Calculated properties

Within DFT-r2SCAN, AlCa2O6Sb [P2_1/c] (at T = 600 K) is found to have a κ_ph of 4.1 W/(m·K), an isotopically pure κ_ph of 4.1 W/(m·K), a lattice contribution to the thermal conductivity with 100 nm grains of 3.4 W/(m·K), a lattice component of thermal diffusivity of 1.2 mm²/s, an isochoric heat capacity Cv of 3.47 MJ/(m³ K) and a heat-capacity-weighted anharmonic linewidth (% of frequency) of 3.9. Ga3In2La3O12 [Ia-3d] was studied in DFT-r2SCAN, where its ΔH_f equals -2.71 eV/atom.